Formula; Space group; Functional; Volume of the unit cell (Z = 2) [Å³]
AlTaO4; Cmmm, no. 65; HISS; 122.1